Compound & Symmetry & Method & Remark & Result \\
\hline
lanthanum scandium oxide (LaScO$_3$) & No. 161 & MACE-MPA-0 (machine-learned potential) & - & unit cell volume (hexagonal axes) 408.9 Å³; number of atoms in the cell 30 \\
cubic bismuth pyrostannate & - & DFT (r2SCAN) & - & volume of the unit cell (Z = 8) 1199 Å³ \\
Fe-Rh-Co compound Fe$_2$RhCo & No. 63 & DFT (PBE) & - & volume of the unit cell (Z = 4) 201.0 Å³; volume per atom 12.56 Å³ \\
zirconium iron gallium carbide (Zr$_2$FeGaC) & No. 123 & hybrid DFT (HSE06) & not the ground state & cell volume V (Z = 1) 79.85 Å³ \\
hafnium iridium germanide (Hf$_2$IrGe) & No. 36 & DFT (PBE) & - & cell volume (32 atoms) 598.7 Å³ \\
alpha-calcium pentafluoroaluminate & - & DFT (r2SCAN) & - & unit cell volume (28 atoms) 365.7 Å³ \\
NaAgB$_2$Se$_4$ & No. 97 & DFT (PBEsol) & - & unit cell volume 290.0 Å³; number of atoms in the cell 16 \\
beryllia (BeO) & No. 223 & DFT (r2SCAN) & - & unit cell volume 99.96 Å³; number of formula units Z 6 \\
thallium tantalum fluoride (TlTaF$_6$) & No. 166 & SevenNet-l3i5 (machine-learned potential) & - & unit-cell volume (hexagonal axes) 454.6 Å³; number of atoms in the cell 24 \\
Ca-Zn-Sn compound Ca$_5$Zn$_2$Sn & No. 140 & DFT (r2SCAN) & - & volume of the conventional unit cell 956.5 Å³; number of atoms in the cell 32 \\
Cs$_3$Rb$_3$ZnCoO$_5$ & No. 8 & r2SCAN+U & - & volume of the conventional unit cell (Z = 2) 618.3 Å³ \\
gallium aluminum phosphide (Ga$_2$Al$_3$P$_5$) & No. 8 & MACE-MPA-0 (machine-learned potential) & - & volume of the conventional unit cell 416.0 Å³; number of formula units Z 2 \\